Simulation summary

| formula | symmetry | case | experiment | theory | remark | result |
|---|---|---|---|---|---|---|
| MgYAuCu | F-43m | (110) slab, 7.1 Å film | - | DFT-r2SCAN | - | calculated band gap 0.0 eV |
| Zn5TeSe4 | I-4 | - | - | DFT-r2SCAN | - | bulk modulus 62 GPa |
| Tb2O3 | C2/m | - | Tb2O3 (Ia-3): static permittivity = 13.3 (polycrystal, 298 K) | DFT-r2SCAN | - | static dielectric constant 22 |
| InGa5P3Sb3 | P3m1 | -2% biaxial strain in the (11-20) plane | - | DFT-r2SCAN | - | strain normal to the (11-20) plane 1.296 % |
| InGaAl2P2Sb2 | P2 | - | - | AM05 | - | calculated band gap 0.4 eV |
| CuSbF6 | P-31c | Cd substituting for Cu, 1 in 6 | - | r2SCAN+D4 | - | density of states within about 0.4 eV of the Fermi level 0.158 states/eV per atom |
| PtAgBi2 | P-3m1 | - | - | PET-OMAD-S (machine-learned potential) | without LO-TO splitting | highest zone-center phonon 162 cm-1 |
| MgTi11O20 | Cm | - | - | r2SCAN+U | - | largest spin moment within a sphere 0.66 μB; best other order less best altermagnet -2.5 meV per magnetic atom |
| Pd3Pt4Zn | C2/m | - | - | DFT-r2SCAN | - | calculated band gap with spin-orbit coupling 0.00 eV |
| Cu6Au5Sb | Immm | - | - | DFT-r2SCAN | - | electrons per atom (filled shells, Cu 3d) 9.8; band centre from the Fermi level (filled shells, Cu 3d) -2.73 eV; electrons per atom (filled shells, Au 5d) 9.8; band centre from the Fermi level (filled shells, Au 5d) -4.85 eV; electrons per atom (filled shells, Sb 5s) 1.8; band centre from the Fermi level (filled shells, Sb 5s) -9.88 eV |
| Ca2LaSbO6 | R-3 | - | - | r2SCAN shifted to the HSE06 gap | - | refractive index at 589 nm (across c) 1.91; refractive index at 589 nm (along c) 1.87 |
| LiCa2Si3 | Pnnm | - | - | DFT-r2SCAN | metallic, and in good metals electrons carry most of the heat | bulk over shear modulus 1.34; longitudinal sound speed 6.88 km/s; transverse sound speed 4.21 km/s; mean sound speed 4.65 km/s; Debye temperature 498 K; minimum lattice thermal conductivity 1.1 W/(m K) |
| Sc5Pt4Au | P4/mmm | - | - | DFT-r2SCAN | metallic, and in good metals electrons carry most of the heat | bulk over shear modulus 3.39; longitudinal sound speed 4.24 km/s; transverse sound speed 1.95 km/s; mean sound speed 2.20 km/s; Debye temperature 249 K; minimum lattice thermal conductivity 0.66 W/(m K) |
| ScTi2NiIr2Al3 | Amm2 | - | - | DFT-r2SCAN | - | quadrupole coupling size (Ti) 22.6 MHz; highest NQR line (Ti) 4.81 MHz; field gradient Vzz (Ni) 3.59 ×10²¹ V/m²; field gradient's asymmetry (Ni) 0.21; quadrupole coupling size (Ni) 14.0 MHz; highest NQR line (Ni) 7.07 MHz |
| SnGe2Si | I-42d | - | - | DFT-HSE06 | - | electronic permittivity 15.1; refractive index 3.88; birefringence 0.035; reflectance below the gap 0.348; electronic polarisability 19.4 Å³ per formula unit |
| Na3Sc2AlO6 | C2/m | - | - | DFT-r2SCAN | - | electron density of states mass 3.2 m_e; effective density of conduction states at 300 K 1.4e+20 per cm³; distance to the next conduction band 0.25 eV; hole mass 2.5 m_e; hole density of states mass 6.7 m_e; effective density of valence states at 300 K 4.4e+20 per cm³ |
| Hf5Ir3 | P63/mcm | - | - | DFT-r2SCAN | - | permittivity at 633 nm (ε1) 2.6; permittivity at 633 nm (ε2) 29 |
| γ-Mg2SiO4 | - | p-type carriers | - | HSE06 + spin-orbit coupling | - | Seebeck coefficient at 600 K (doping 1e+18 per cm³) 900 μV/K; Seebeck coefficient at 600 K (doping 1e+19 per cm³) 701 μV/K; Seebeck coefficient at 600 K (doping 1e+20 per cm³) 503 μV/K; Seebeck coefficient at 600 K (doping 1e+21 per cm³) 304 μV/K |
| C2H4As4 | Cc | - | - | r2SCAN+D3(BJ) | - | formation energy 0.1 eV/atom |
| DyZr3N2 | C2/m | - | - | DFT-r2SCAN | - | density 7.41 g/cm³; energy above competing phases 62 meV/atom; states at Fermi level 0.50 per eV per atom |
| CuAl2Cr3Se8 | R3m | - | - | DFT-r2SCAN | - | mean phonon frequency (Cu) 126 cm-1; mean phonon frequency (Al) 278 cm-1; mean phonon frequency (Cr) 226 cm-1; mean phonon frequency (Se) 161 cm-1 |
| W0.513Mo0.487S2 | R3m | random-alloy phase | - | DFT-HSE06 | - | calculated band gap 1.5 eV |
| GaAs3O9 | Cc | - | - | DFT-r2SCAN | - | electronic permittivity 3.13; ionic permittivity 4.19; refractive index 1.77; birefringence 0.022; reflectance below the gap 0.077; electronic polarisability 17.2 Å³ per formula unit |
| La3GeC | Pmc21 | - | - | DFT-r2SCAN | - | unscreened plasma energy of free electrons 2.67 eV; least unscreened plasma energy over polarisations 2.27 eV; lowest plasmon 12.53 eV; sunlight absorbed by an opaque piece 54 %; daylight through a 10 nm film 29 %; width of hyperbolic range 0.00 eV |
| BaSr2 | Pnma | - | - | DFT-r2SCAN | - | energy above hull 0.0 meV/atom; cohesive energy 1.90 eV/atom; density 2.87 g/cm³ |
| AuInBi | P3m1 | (11-20) surface, 4.7 Å film | - | WC | - | work function 4.0 eV |
| kappa-Ga2O3 | Pna21 | - | - | DFT-r2SCAN | - | distance to the next valence band 0.00 eV |
| Ba2Ag5BiS6 | C2/m | - | - | DFT-r2SCAN | - | energy above hull 0.0 meV/atom; cohesive energy 3.62 eV/atom; density 6.08 g/cm³; formation energy with spin-orbit coupling -0.850 eV/atom |
| Hf3CN2 | P-62m | on the lattice of Nb3CN2 | - | WC | - | density of states within about 0.2 eV of the Fermi level 0.616 states/eV per atom |
| Ra2CeOsO6 | Fm-3m | - | - | DFT-r2SCAN | - | mean Bader charge (Ra) 1.61 e; mean Bader charge (Ce) 2.20 e; mean Bader charge (Os) 2.10 e; mean Bader charge (O) -1.25 e |
| SrLaAg3 | Cmcm | - | - | DFT-r2SCAN | - | field gradient Vzz (Sr) -0.85 ×10²¹ V/m²; field gradient's asymmetry (Sr) 0.65; quadrupole coupling size (Sr) 6.26 MHz; highest NQR line (Sr) 1.01 MHz; field gradient Vzz (La) -0.55 ×10²¹ V/m²; field gradient's asymmetry (La) 0.86 |
| α-GeTe | R3m | Sn on Te's site | - | r2SCAN+rVV10 with HSE06 band edges | - | transition level above valence band (0/-1) 0.00 eV; transition level below conduction band (0/-1) 0.72 eV; transition level above valence band (-1/-2) 0.00 eV; transition level below conduction band (-1/-2) 0.72 eV |